Computed values

compound & method & conventional cell volume (4 atoms) [Å³] & volume per atom [Å³] \\
\hline
beta-Co & DFT (LDA) & 40.69 & 10.17 \\